C6MoSi2W3 [#156] | MACE-MPA-0 (machine-learned potential) | frequency of the lowest Γ-point optical mode (negative values denote imaginary frequencies): -51.89 cm⁻¹
BiLuO3 [#15] | r2SCAN | largest linear electro-optic coefficient: 0.00 pm/V | max. electro-optic FOM (n³r): 0.00 pm/V | maximum electro-optic figure of merit n³r/ε (ε along the field): 0.00 pm/V
Ce2Cu9Mn3P7 [#174] | r2SCAN | ωp: 0.98 eV | RMS Fermi velocity: 2.55 ×10⁵ m/s | figure of merit ρ0λ: 137 ×10⁻¹⁶ Ω m² | min. plasma freq.: 0.68 eV | ωp,max: 1.40 eV | best-axis ρλ: 70.1 ×10⁻¹⁶ Ω m²
CoSi2Sn2 [#164] | r2SCAN | calculated band gap: 0.00 eV
Be2O4Si [#148] | r2SCAN | static dielectric constant: 5.9 [experimental value: static permittivity 6.21 (phenacite, single crystal, at 1 MHz, average over directions, two-terminal with edge corrections)]
AlCo6Sn5 [#65], alternating spin-up and spin-down (001) planes | r2SCAN | calculated band gap: 0.00 eV
Ba2Pd [I41/amd] | PBEsol | bulk modulus: 16 GPa
Ba2InO6Pt [#225] | r2SCAN | electronic density of states N(EF) with SO coupling: 0.55 per eV per atom
BiMgRb [#129] | PET-OMat-S (machine-learned potential) | frequency of the lowest Γ-point optical mode (negative values denote imaginary frequencies): 48.70 cm⁻¹
Mg5Zn3 [I4/mcm] | r2SCAN | ωp: 5.81 eV | RMS Fermi velocity: 8.35 ×10⁵ m/s | figure of merit ρ0λ: 13.0 ×10⁻¹⁶ Ω m² | min. plasma freq.: 5.80 eV | ωp,max: 5.82 eV | best-axis ρλ: 12.9 ×10⁻¹⁶ Ω m²
BaCMn [#129] | r²SCAN+rVV10 | interband ε2 at 3 eV: 5.8 | interband ε2 at 5 eV: 6.9
Hf3Pd5 [#123] | PBEsol | mean density of states in a window of roughly ±0.4 eV centred on EF: 0.533 states/eV per atom
O8SiZr3 [#121] | HSE06 | net magnetization: 0.00 μB per atom
Fe2PbTi [#225] | PET-OMat-S (machine-learned potential) | frequency of the lowest Γ-point optical mode (negative values denote imaginary frequencies): 191.8 cm⁻¹
tetragonal FLaO | r2SCAN | me* in the ab plane: 2.5 m0 | electron effective mass along c: 8.3 m0
BiO3Sb [#15] | r2SCAN | electron effective mass at 12° from [10−1]: 0.61 m0 | electron effective mass me* along the b direction: 1.7 m0 | electron effective mass at 11° from [101]: 1.9 m0
As4CdIn2Sn [#121] | r²SCAN+rVV10 | shortest Sn–As bond length: 2.61 angstrom | shortest Cd–As bond length: 2.64 angstrom | shortest In–As bond length: 2.64 angstrom
cubic BaO (100) grown on cubic AlP (100) | r²SCAN+rVV10 with HSE06 band edges | valence band step from AlP to BaO: -1.59 eV | conduction band step from AlP to BaO: -0.627 eV
ordered Hf0.25Zr0.75O2 [#1] | r2SCAN | shortest Hf–O bond length: 2.03 angstrom | shortest Zr–O bond length: 2.04 angstrom
CdK4P2 [#166], at a temperature of 300 K | r²SCAN+rVV10 | phonon frequency below which 50% of the heat is carried: 32 cm⁻¹ | phonon frequency below which 90% of the heat is carried: 96 cm⁻¹
Ba2WF8 [C2/m] | r²SCAN+U | distance to the convex hull: 28 meV/atom | crystallographic density Dx: 5.02 g/cm^3
amorphous Si28Ti5.3O66.7 | r²SCAN+rVV10 (remark: a learned potential made the glass) | mass density ρm: 2.38 g/cm^3
As2InPd7 [#139] | r2SCAN | interband ε2 at 3 eV: 9.9 | interband ε2 at 5 eV: 5.8
Ba4LaMn3O12 [#166], at a temperature of 300 K | r²SCAN+U | frequency below which phonons contribute 50% of κL in 100 nm grains: 66 cm⁻¹ | frequency below which phonons contribute 90% of κL in 100 nm grains: 304 cm⁻¹
O2Si [#82] | r2SCAN | mean Bader charge on silicon atoms: 3.37 e | mean Bader charge on oxygen atoms: -1.68 e
NiRh4Zn [C2/m] | r2SCAN | ωp: 4.33 eV | RMS Fermi velocity: 2.71 ×10⁵ m/s | figure of merit ρ0λ: 8.40 ×10⁻¹⁶ Ω m² | min. plasma freq.: 3.50 eV | ωp,max: 5.25 eV | best-axis ρλ: 6.18 ×10⁻¹⁶ Ω m²
Cd3Zn2S3Se2 [R3m] | PBEsol (remark: doubtful) | static dielectric constant: 10.2
Cu3La [#194] | HSE06 | bulk modulus: 67 GPa
AgAlAu2 [#123] | HSE06 (remark: doubtful: it includes the strain energy of another functional's geometry) | formation energy per atom: -0.25 eV/atom
AsNiRu [#11] | r2SCAN | ωp: 2.09 eV | RMS Fermi velocity: 2.10 ×10⁵ m/s | figure of merit ρ0λ: 25.8 ×10⁻¹⁶ Ω m² | min. plasma freq.: 1.53 eV | ωp,max: 2.71 eV | best-axis ρλ: 15.6 ×10⁻¹⁶ Ω m²
CaCu2GaS4 [I-42m] | r2SCAN | shear modulus G: 26.5 GPa | E: 70.1 GPa | Poisson's ratio σ: 0.32 | crystallographic density Dx: 4.03 g/cm^3 | B: 55.3 GPa
akimotoite (MgO3Si) | HSE06+BSE | n at 589 nm including e–h interaction: 1.790 [experimental value: MgO3Si (clinoenstatite, P21/c): refractive index 1.654 (at 589 nm)]